Calculated properties

When Mg3 Se5 Sr2 in P2/m, monoclinic is calculated with r²SCAN+rVV10, the unit cell volume (Z = 2) is 558.8 Å³.
When Li2AuSb in F-43m is calculated with r²SCAN+rVV10, the cell volume (Z = 4) is 278.2 Å³ and the volume per atom is 17.39 Å³.
When Al2 Ni7 Sn2 in P-6m2, hexagonal is calculated with MACE-MPA-0 (machine-learned potential), the cell volume V is 149.9 Å³ and the number of formula units Z is 1.
We ran HSE on Be2 Cd1 Se3 in Fdd2, orthorhombic and found that its volume of the unit cell (96 atoms) is 1957 Å³.
When SrCuMnS3 in P21/m is calculated with r²SCAN, the unit cell volume is 237.4 Å³ and the number of formula units Z is 2.
When Mo1 Ni7 in P-6m2, hexagonal is calculated with GGA-PBEsol, the unit-cell volume (Z = 1) is 87.30 Å³ and the volume per atom is 10.91 Å³.
When Cu1 Pd2 Zn1 in Fm-3m, cubic is calculated with GGA-PBEsol, the cell volume is 212.5 Å³, the number of atoms in the cell is 16 and the volume per atom is 13.28 Å³.
When RbMn4P3 in P4/mmm is calculated with r²SCAN+rVV10, the volume of the conventional unit cell (Z = 1) is 160.9 Å³.
We ran r²SCAN on Ni3 Os3 Rh2 Ta4 in Pm, monoclinic and found that its cell volume (Z = 1) is 170.6 Å³.
When Li1 Se2 Sn1 Tl1 in C2/m, monoclinic is calculated with r²SCAN+rVV10, the volume of the unit cell (Z = 4) is 539.2 Å³.
When Al7 Au3 Sm1 in R-3c, rhombohedral is calculated with r²SCAN, the unit-cell volume (hexagonal axes, Z = 6) is 1191 Å³.
We ran rVV10 on Fe3 Ni1 Pt4 in I4/mmm, tetragonal and found that its unit cell volume (16 atoms) is 227.2 Å³ and its volume per atom is 14.20 Å³.
When Ca19Ag8N7 in Fm-3m is calculated with r²SCAN, the conventional cell volume is 3033 Å³ and the number of atoms in the cell is 136.
We ran r²SCAN on Mg4 O1 in R-3m, rhombohedral and found that its unit cell volume (hexagonal axes, 15 atoms) is 254.8 Å³.
We ran PBE+D3(BJ) on Cl2 Hf1 N2 Ti1 in P2_1/m, monoclinic and found that its cell volume is 215.2 Å³ and its number of formula units Z is 2.
We ran MACE-MPA-0 (machine-learned potential) on aluminum and found that its conventional cell volume is 65.88 Å³ and its number of atoms in the cell is 4.
We ran GGA-PBEsol on Hf1 Se4 Sn1 in R-3m, rhombohedral and found that its cell volume V (hexagonal axes) is 430.5 Å³ and its number of atoms in the cell is 18.
When Hf3Zr in P63/mmc is calculated with r²SCAN, the cell volume is 181.1 Å³ and the number of atoms in the cell is 8.
We ran r²SCAN on Co2 In5 Y1 in Immm, orthorhombic and found that its unit cell volume is 336.2 Å³, its number of formula units Z is 2 and its volume per atom is 21.01 Å³.
We ran SevenNet-0 (machine-learned potential) on Sr4CaCdAl14 in I-42m and found that its unit cell volume is 953.0 Å³, its number of atoms in the cell is 40 and its volume per atom is 23.83 Å³.
When Ga5Al3N4P4 in R3m is calculated with SevenNet-0 (machine-learned potential), the volume of the unit cell (hexagonal axes) is 750.5 Å³ and the number of atoms in the cell is 48.
We ran r²SCAN on Ru2 Si1 Ti2 in R3m, rhombohedral and found that its unit cell volume (hexagonal axes) is 416.4 Å³ and its number of formula units Z is 6.
We ran r²SCAN on Co1 N1 Pd1 Sr2 in P4/mmm, tetragonal and found that its unit cell volume is 100.8 Å³, its number of formula units Z is 1 and its volume per atom is 20.15 Å³.
When Sr2PI in R-3m is calculated with HSEsol, the unit cell volume (hexagonal axes) is 403.6 Å³ and the number of atoms in the cell is 12.